Simulation summary

| formula | symmetry | theory | result |
|---|---|---|---|
| Ba2AgGa | P21/m, #11 | r2SCAN meta-GGA | unscreened free-electron (Drude) plasma energy 1.38 eV; lowest bare plasma energy over all polarisations 0.87 eV; energy of the lowest plasmon mode 8.01 eV; plasmonic FOM (−Re ε/Im ε) at 633 nm 0.27; fraction of incident sunlight absorbed by an opaque specimen 47 %; daylight transmittance of a 10 nm film 38 % |
| ScZrNiZn | F-43m | r2SCAN meta-GGA | unscreened free-electron (Drude) plasma energy 3.43 eV; energy of the lowest plasmon mode 14.05 eV; fraction of incident sunlight absorbed by an opaque specimen 47 %; daylight transmittance of a 10 nm film 32 %; interband ε2 averaged over 800–2500 nm 32 |
| Sc4Ru2ZnGa | R-3m | r2SCAN meta-GGA | unscreened free-electron (Drude) plasma energy 4.33 eV; energy of the lowest plasmon mode 13.66 eV; fraction of incident sunlight absorbed by an opaque specimen 45 %; daylight transmittance of a 10 nm film 28 %; spectral width of the hyperbolic regime 0.00 eV; interband ε2 averaged over 800–2500 nm 31 |
| MgCu2In | P63/mmc | r2SCAN meta-GGA | unscreened free-electron (Drude) plasma energy 7.12 eV; lowest bare plasma energy over all polarisations 5.67 eV; energy of the lowest plasmon mode 12.59 eV; plasmonic FOM (−Re ε/Im ε) at 633 nm 0.36; fraction of incident sunlight absorbed by an opaque specimen 29 %; daylight transmittance of a 10 nm film 20 % |